DFT results

Within r²SCAN and PBEsol+U, Y6NiSi2S14 (space group P3) is found to have a longitudinal e_max of 2.05 C m⁻², a maximum longitudinal piezoelectric strain coefficient of 66.1 pC/N, a largest shear piezoelectric modulus d of 72.7 pC/N, a magnitude of the piezoelectric charge constant under hydrostatic pressure of 13.1 pC/N, a maximum longitudinal piezoelectric voltage coefficient g33* of 186 mV m/N and a square of the maximum thickness-mode electromechanical coupling factor of 22.1 %.